Crystal & Theory & Remark & Result \\
\hline
cubic CaSe(100)/cubic PbSe(100) & r²SCAN+rVV10 & - & interfacial work of separation 0.93 J/m2; shortest nearest-neighbour distance across the interface 2.95 Å; interface dipole potential step ΔV -0.48 eV \\
R-3m RbLaO2(10-14) on F-43m SiC(110) & r²SCAN+rVV10 & - & interfacial work of separation 1.10 J/m2; shortest nearest-neighbour distance across the interface 1.63 Å; interface dipole potential step ΔV -2.54 eV \\
hexagonal Tc(10$\bar{1}$1)/orthorhombic HfSi(210) & r²SCAN+rVV10 & - & interfacial work of separation 4.74 J/m2; shortest nearest-neighbour distance across the interface 2.42 Å; Φ(Tc) − Φ(HfSi) 0.750 eV \\
matlockite-type PbBrF(001)/cubic SrTiO$_3$(100) & r²SCAN+rVV10 & - & interfacial work of separation 0.318 J/m2; shortest nearest-neighbour distance across the interface 2.89 Å; interface dipole potential step ΔV -0.101 eV \\
Ni(111)/YVO$_4$(110) (zircon type) interface & r²SCAN+rVV10 & this method failed a lab check: a work of adhesion's change between two substrates & interfacial work of separation 1.11 J/m2; work of adhesion W$_{ad}$ (at most 2γ_metal) 1.11 J/m2; wetting angle 123 ° \\
Fm-3m YSb(100) on Fm-3m MgO(100) & r²SCAN+rVV10 & this method failed a lab check: work of separation & interfacial work of separation 0.515 J/m2 \\
Fm-3m SrS(100) on F-43m ZnS(100) & r²SCAN+rVV10 & - & interfacial work of separation 0.648 J/m2; shortest nearest-neighbour distance across the interface 2.27 Å; interface dipole potential step ΔV -1.33 eV \\
TiN(001)/Pd$_2$Si(0001) (Fe2P type) interface & r²SCAN+rVV10 & - & interfacial work of separation 1.89 J/m2; work of adhesion W$_{ad}$ (at most 2γ_metal) 1.89 J/m2; wetting angle 87 °; separation between the metal and substrate slabs 1.78 Å \\
tetragonal ZrO$_2$(001)/cubic SrO(100), lattice match 2 & r²SCAN+rVV10 & - & interfacial work of separation 0.857 J/m2; shortest nearest-neighbour distance across the interface 1.96 Å; interface dipole potential step ΔV 1.82 eV \\
fcc Ag(100)/β-BeO$_2$H$_2$(001) & r²SCAN+rVV10 & this method failed a lab check: work of separation & interfacial work of separation 0.369 J/m2 \\
hexagonal BN(0001)/cubic NaF(100) & r²SCAN+rVV10 & - & interfacial work of separation 0.288 J/m2; shortest nearest-neighbour distance across the interface 2.99 Å; interface dipole potential step ΔV 0.0404 eV \\
hexagonal Ti$_5$Si$_3$(0001)/hexagonal AuSn(0001) & r²SCAN+rVV10 & - & interfacial work of separation 3.14 J/m2; shortest nearest-neighbour distance across the interface 2.44 Å; Φ(Ti$_5$Si$_3$) − Φ(AuSn) -1.72 eV \\
Pnnm Zr2Se(010) on I4/mcm KN3(100) & r²SCAN+rVV10 & this method failed a lab check: work of separation & interfacial work of separation 1.49 J/m2 \\
Pm-3m TmMg(100) on C2/m TaTe2(20-1) & r²SCAN+rVV10 & - & interfacial work of separation 1.94 J/m2; shortest nearest-neighbour distance across the interface 2.95 Å; Φ(TmMg) − Φ(TaTe$_2$) -1.81 eV \\
Cu(111)/Ti-terminated Ti$_3$AlC$_2$(0001) (312 MAX type) interface & r²SCAN+rVV10 & - & interfacial work of separation 4.20 J/m2; work of adhesion W$_{ad}$ (at most 2γ_metal) 3.71 J/m2; wetting angle 0 °; separation between the metal and substrate slabs 2.30 Å \\
zinc-blende BeTe(110)/perovskite PrScO$_3$(100) & r²SCAN+rVV10 & - & interfacial work of separation 1.74 J/m2; shortest nearest-neighbour distance across the interface 1.54 Å; interface dipole potential step ΔV 1.39 eV \\
hexagonal Zr$_5$Si$_3$(10$\bar{1}$0)/tetragonal InGaP$_2$(112) [zincblende (110)] & r²SCAN+rVV10 & this method failed a lab check: work of separation & interfacial work of separation 2.69 J/m2 \\
Ir(001)/TiN(110) (rock salt type) interface & r²SCAN+rVV10 & - & interfacial work of separation 4.24 J/m2; work of adhesion W$_{ad}$ (at most 2γ_metal) 4.24 J/m2; wetting angle 78.9 °; separation between the metal and substrate slabs 2.00 Å \\
F-43m AlSb(111)B on R-3m Bi2Te3(0001) & r²SCAN+rVV10 & - & interfacial work of separation 0.35 J/m2; shortest nearest-neighbour distance across the interface 2.70 Å \\
Imma MgB7(010) on Fm-3m AgBr(100) & r²SCAN+rVV10 & - & interfacial work of separation 1.65 J/m2; shortest nearest-neighbour distance across the interface 2.09 Å; interface dipole potential step ΔV -1.04 eV \\
orthorhombic CsO(010)/tetragonal CsAgO(110) & r²SCAN+rVV10 & - & interfacial work of separation 0.33 J/m2; shortest nearest-neighbour distance across the interface 2.71 Å; interface dipole potential step ΔV 0.54 eV \\
tetragonal Sn(100)/B2 VTc(110) & r²SCAN+rVV10 & - & interfacial work of separation 3.04 J/m2; shortest nearest-neighbour distance across the interface 2.72 Å; Φ(Sn) − Φ(VTc) -0.661 eV \\
orthorhombic BiVO$_4$(010)/trigonal BaMg$_2$Sb$_2$(0001) & r²SCAN+rVV10 & - & interfacial work of separation 0.77 J/m2; shortest nearest-neighbour distance across the interface 2.00 Å; interface dipole potential step ΔV 0.90 eV \\
orthorhombic NiGe(001)/cubic CaO(100) & r²SCAN+rVV10 & this method failed a lab check: work of separation & interfacial work of separation 1.05 J/m2 \\